Within r2SCAN, YZr2Zn3 (P4/mmm, #123) is found to have a volume-specific absorption cross-section σ_abs/V of a small sphere in H₂O (400–700 nm) of 14 μm²/μm³ and a volume-specific absorption cross-section σ_abs/V of a small sphere in H₂O (700–1350 nm) of 4.7 μm²/μm³.
Sr2PtAuAl4 (Amm2) was studied in r2SCAN, where its volume-specific absorption cross-section σ_abs/V of a small sphere in H₂O (400–700 nm) equals 23 μm²/μm³ and its volume-specific absorption cross-section σ_abs/V of a small sphere in H₂O (700–1350 nm) equals 7.3 μm²/μm³.
Within r2SCAN, BaCu2 (I41/amd) is found to have a volume-specific absorption cross-section σ_abs/V of a small sphere in H₂O (400–700 nm) of 27 μm²/μm³ and a volume-specific absorption cross-section σ_abs/V of a small sphere in H₂O (700–1350 nm) of 5.6 μm²/μm³.
MgPd2Si (Pnma, #62) was studied in r2SCAN, where its volume-specific absorption cross-section σ_abs/V of a small sphere in H₂O (400–700 nm) equals 22 μm²/μm³ and its volume-specific absorption cross-section σ_abs/V of a small sphere in H₂O (700–1350 nm) equals 6.0 μm²/μm³.
AcRh2Sn (R-3m, #166) was studied in r2SCAN, where its volume-specific absorption cross-section σ_abs/V of a small sphere in H₂O (400–700 nm) equals 16 μm²/μm³ and its volume-specific absorption cross-section σ_abs/V of a small sphere in H₂O (700–1350 nm) equals 6.7 μm²/μm³.
Within r2SCAN, Ca4InSi (C2/c, #15) is found to have a volume-specific absorption cross-section σ_abs/V of a small sphere in H₂O (400–700 nm) of 31 μm²/μm³ and a volume-specific absorption cross-section σ_abs/V of a small sphere in H₂O (700–1350 nm) of 5.3 μm²/μm³.
Within r2SCAN, Sc2Pd2Ag (C2/c, #15) is found to have a volume-specific absorption cross-section σ_abs/V of a small sphere in H₂O (400–700 nm) of 19 μm²/μm³ and a volume-specific absorption cross-section σ_abs/V of a small sphere in H₂O (700–1350 nm) of 6.5 μm²/μm³.
LiGe (I4_1/amd, #141) was studied in r2SCAN, where its volume-specific absorption cross-section σ_abs/V of a small sphere in H₂O (400–700 nm) equals 12 μm²/μm³ and its volume-specific absorption cross-section σ_abs/V of a small sphere in H₂O (700–1350 nm) equals 5.6 μm²/μm³.